Computed values

Compound	Symmetry	Case	Functional	Remark	MC-simulated electron mobility μn along the applied field at T = 600 K [cm2/V·s]
BaCa2P2	P-3m1	bands: hse06, direction: fastest, kelvin: 600, field: 100, length: 50, screening: 0	ensemble Monte Carlo (on r²SCAN's valleys corrected by HSE06, with an input set by hand)	with an input chosen by hand	250